1. FeClF (P42/mmc): r2SCAN+U unit cell volume (Z = 2) 102.4 Å³, volume per atom 17.07 Å³
2. monoclinic ordered Ga0.75Al0.25P0.75As0.25 (#8): PET-OMAD-S (machine-learned potential) unit cell volume (16 atoms) 332.8 Å³, volume per atom 20.80 Å³
3. tetragonal Au2Cu (#139): HISS unit cell volume (6 atoms) 94.23 Å³, volume per atom 15.70 Å³
4. rhombohedral Ca2OsBiO6 (#148): DFT (r2SCAN) unit cell volume (hexagonal axes, Z = 3) 415.4 Å³
5. triclinic PbCd2ZnSe4 (#1): hybrid DFT (HSE06) unit cell volume 435.5 Å³, number of formula units Z 2, volume per atom 27.22 Å³
6. orthorhombic BaSrFe2O5 (#23): r2SCAN+rVV10 unit cell volume 253.4 Å³, number of formula units Z 2
7. CaMgCuGa (C2/m): DFT (r2SCAN) unit cell volume 332.3 Å³, number of atoms in the cell 16
8. monoclinic AgHgAuS2 (#4): DFT (r2SCAN) unit cell volume (10 atoms) 219.8 Å³